According to MACE-MPA-0 (machine-learned potential), Y3GaO (Cmcm) has a volume of the unit cell of 423.8 Å³, a number of atoms in the cell of 20 and a volume per atom of 21.19 Å³.
According to r2SCAN+rVV10, Sr2Ho3Se6 (C2/m) has a cell volume (22 atoms) of 618.2 Å³.
At the r²SCAN level, orthorhombic Li2NiO2 shows a cell volume V (Z = 2) of 92.00 Å³.
At the MACE-MPA-0 (machine-learned potential) level, NaCuAlS3 (Imm2) shows a unit cell volume (12 atoms) of 221.5 Å³.
According to r2SCAN+SOC, Sc3P2Se (Immm) has a unit cell volume (12 atoms) of 231.2 Å³ and a volume per atom of 19.27 Å³.
At the PET-MAD-S 1.6 (machine-learned potential) level, CGeSi14 (P-42m) shows a unit-cell volume (Z = 1) of 300.3 Å³.
At the MACE-MPA-0 (machine-learned potential) level, hafnium titanate (P-421m) shows a unit-cell volume (12 atoms) of 140.2 Å³.
According to vdW-DF-cx, ScHO2 (Cmc21) has a unit cell volume of 164.4 Å³ and a number of formula units Z of 4.
At the r2SCAN+rVV10 level, CsMnAs (P4/nmm) shows a unit-cell volume of 169.6 Å³ and a number of formula units Z of 2.
At the rigid-ion Morse (force field) level, ZrSnO4 (I41md) shows a cell volume of 297.7 Å³ and a number of formula units Z of 4.
According to LDA, Ga2AlSb3 (P3m1) has a unit cell volume (Z = 1) of 167.9 Å³.
According to r²SCAN, Ca2BN2F (Immm) has a cell volume V of 164.8 Å³ and a number of atoms in the cell of 12.
At the PET-MAD-S 1.6 (machine-learned potential) level, Cs2ThBr5I (I4mm) shows a conventional cell volume of 743.2 Å³ and a number of atoms in the cell of 18.
At the r²SCAN level, aluminum orthophosphate (I41/a) shows a conventional cell volume of 265.9 Å³, a number of atoms in the cell of 24 and a volume per atom of 11.08 Å³.
According to GGA-PBEsol, BaCaZn2Ge2 (P-3m1) has a unit cell volume of 141.0 Å³ and a number of atoms in the cell of 6.
According to Stillinger-Weber (force field), Cd4HgSSe4 (R3m) has a unit cell volume (hexagonal axes) of 815.4 Å³ and a number of formula units Z of 3.
At the r2SCAN+rVV10 level, dicesium disulfide (P41212) shows a volume of the unit cell of 657.6 Å³ and a number of atoms in the cell of 16.
According to GGA-PBEsol, IrSn2 (Fm-3m) has a unit-cell volume (Z = 4) of 254.8 Å³ and a volume per atom of 21.24 Å³.
According to GGA-PBEsol, Ag12InSn2 (I4/m) has a conventional cell volume (30 atoms) of 531.3 Å³.
At the r²SCAN level, Bi4TeS5 (P21/m) shows a cell volume of 577.6 Å³ and a number of atoms in the cell of 20.
At the r²SCAN level, Sc5YN6 (C2/m) shows a cell volume of 288.6 Å³, a number of atoms in the cell of 24 and a volume per atom of 12.02 Å³.
At the GGA-PBEsol level, NbRhAu (I4mm) shows a unit-cell volume (6 atoms) of 96.30 Å³ and a volume per atom of 16.05 Å³.
At the GAM level, ZnReO3 (R-3) shows a unit cell volume (hexagonal axes, 30 atoms) of 325.8 Å³.
According to r²SCAN, KRh2SbAs (I4mm) has a cell volume of 233.7 Å³ and a number of formula units Z of 2.